Simulation summary

At the r2SCAN level, monoclinic chromium manganese gallium nitride Cr4Mn2Ga3N3 in C2/c, #15 shows a convex hull distance ΔE_hull of 50 meV atom⁻¹, an E_coh per atom of 4.09 eV/atom, a N(EF) of 0.25 per eV per atom, a γ_bare of 7.0 mJ/(mol K²) and a theoretical density of 6.67 g/cm^3.
According to r2SCAN, La2NiRh4As3 in P-4m2 has a convex hull distance ΔE_hull of 27 meV atom⁻¹, an E_coh per atom of 5.22 eV/atom, a N(EF) of 0.63 per eV per atom, a γ_bare of 14.9 mJ/(mol K²) and a theoretical density of 8.93 g/cm^3.
According to r2SCAN, monoclinic Ca-Pt-Al compound Ca3PtAl3 in C2/m, #12 has a convex hull distance ΔE_hull of 65 meV atom⁻¹, an E_coh per atom of 3.82 eV/atom, a N(EF) of 0.56 per eV per atom, a γ_bare of 9.24 mJ/(mol K²), a theoretical density of 3.79 g/cm^3 and a formation energy per atom including spin-orbit coupling of -0.572 eV/atom.
At the PBEsol+DMFT level, tetragonal barium copper nickel phosphide Ba2CuNi3P8 in P-4m2, #115 (-2.4% axial strain in the [110] direction) shows a Sommerfeld coefficient γ of 15.04 mJ/(mol K²).
According to r2SCAN, tetragonal La-Y-Pt compound La2YPt2 in P4/mbm, #127 has a convex hull distance ΔE_hull of 54 meV atom⁻¹, an E_coh per atom of 5.71 eV/atom, a N(EF) of 1.06 per eV per atom, a γ_bare of 12.50 mJ/(mol K²), a theoretical density of 9.61 g/cm^3 and a formation energy per atom including spin-orbit coupling of -1.020 eV/atom.
According to r2SCAN, cubic barium indium tin oxide Ba2InSnO6 in Fm-3m, #225 has a convex hull distance ΔE_hull of 64 meV atom⁻¹, an E_coh per atom of 4.92 eV/atom, a N(EF) of 0.59 per eV per atom, a γ_bare of 14.0 mJ/(mol K²), a theoretical density of 6.80 g/cm^3 and a formation energy per atom including spin-orbit coupling of -2.240 eV/atom.
At the r2SCAN+rVV10 level, RbEuSiS4 in P212121 shows a vibrational entropy at 50 K of 34.3 J/(mol K), a vibrational entropy at 100 K of 87.5 J/(mol K), a vibrational entropy at 200 K of 171.5 J/(mol K), a vibrational entropy at 298 K of 231.0 J/(mol K), a vibrational entropy at 600 K of 345.1 J/(mol K) and a vibrational entropy at 1000 K of 432.6 J/(mol K).
According to r2SCAN, quasi-harmonic to first order, at constant pressure, with the electrons' part, if any, chalcopyrite AgGaTe2 has a heat capacity at constant pressure at 300 K (r2SCAN) of 97.6 J/(mol K).
In experiments on Ag3Al (Mn type (cP20), P4332), the density is 8.7 g/cm³. According to r2SCAN, orthorhombic Ag-Al compound Ag3Al in Pmmn, #59 has a convex hull distance ΔE_hull of 29 meV atom⁻¹, an E_coh per atom of 3.08 eV/atom, a N(EF) of 0.30 per eV per atom, a γ_bare of 2.84 mJ/(mol K²) and a theoretical density of 8.75 g/cm^3.
At the r2SCAN+rVV10, harmonic level, cubic calcium cadmium telluride Ca3CdTe4 in P-43m, #215 shows an ω_upper/ω_lower of the lowest phonon gap (r2SCAN, 1 if none) of 1.05, a ZPVE (r²SCAN) of 21.5 meV atom⁻¹ and a r2SCAN vibrational entropy at 298 K of 368.0 J/(mol K).
According to r2SCAN+rVV10, harmonic, orthorhombic Te2SeO7 in Pmn21, #31 has an ω_upper/ω_lower of the lowest phonon gap (r2SCAN, 1 if none) of 1.06, a ZPVE (r²SCAN) of 68.6 meV atom⁻¹ and a r2SCAN vibrational entropy at 298 K of 219 J/(mol K).
According to PBEsol+DMFT, Z-phase TaCrN in P4/nmm, #129 has a Sommerfeld coefficient γ of 2.646 mJ/(mol K²).